Task: estimate the DFT-r2SCAN result for tetragonal Zr₄MnCu (space group #97).
Answer: volume of the conventional unit cell (12 atoms) 235.7 Å³

Q: What does DFT-r2SCAN give for rhombohedral CsAtF₂ (space group #166)?
A: The volume of the conventional unit cell (hexagonal axes) is 407.5 Å³, the number of formula units Z is 3 and the volume per atom is 33.96 Å³.

Q: What does SevenNet-0 (machine-learned potential) give for orthorhombic Cu₂InGaO₄ (space group #44)?
A: The volume of the conventional unit cell is 410.8 Å³ and the number of formula units Z is 4.

Task: estimate the PET-OMat-S (machine-learned potential) result for tetragonal IrNi₂GaB (space group #123).
Answer: volume of the conventional unit cell 60.37 Å³ and number of atoms in the cell 5

Q: What does DFT-PBE give for hexagonal LiPd (space group #187)?
A: The volume of the conventional unit cell is 28.22 Å³ and the number of formula units Z is 1.

Q: What does vdW-DF-C09 give for rock-salt YSb (space group #225)?
A: The volume of the conventional unit cell (Z = 4) is 229.9 Å³.

Task: estimate the DFT-r2SCAN result for tetragonal Sn₂Ta₂O₇ (space group #92).
Answer: volume of the conventional unit cell (44 atoms) 610.7 Å³ and volume per atom 13.88 Å³

Q: What does DFT-r2SCAN give for tetragonal Fe₆RhP (space group #139)?
A: The volume of the conventional unit cell is 197.1 Å³ and the number of formula units Z is 2.

Task: estimate the DFT-r2SCAN result for monoclinic KYSeS (space group #12).
Answer: volume of the conventional unit cell 445.1 Å³ and number of atoms in the cell 16

Q: What does PET-OMat-S (machine-learned potential) give for LaAu4Sb (space group F-43m)?
A: The volume of the conventional unit cell is 530.4 Å³, the number of formula units Z is 4 and the volume per atom is 22.10 Å³.

Q: What does MACE-MPA-0 (machine-learned potential) give for trigonal CuPt₄Ag₃ (space group #156)?
A: The volume of the conventional unit cell (Z = 1) is 128.3 Å³.

Task: estimate the SevenNet-l3i5 (machine-learned potential) result for LaNbO4 (space group Pmc21).
Answer: volume of the conventional unit cell (Z = 2) 170.0 Å³

Task: estimate the HISS result for orthorhombic CoIn₂ (space group #70).
Answer: volume of the conventional unit cell (48 atoms) 843.6 Å³

Task: estimate the PET-OMat-S+D3(BJ) (machine-learned potential) result for rhombohedral MgS (space group #160).
Answer: volume of the conventional unit cell (hexagonal axes, Z = 24) 1068 Å³

Q: What does DFT-r2SCAN give for orthorhombic Ca₃Ni₃Cu (space group #63)?
A: The volume of the conventional unit cell is 536.2 Å³ and the number of formula units Z is 4.

Task: estimate the SevenNet-0+D3(BJ) (machine-learned potential) result for Cd4ZnHgSe6 (space group P1).
Answer: volume of the conventional unit cell 333.8 Å³, number of formula units Z 1 and volume per atom 27.81 Å³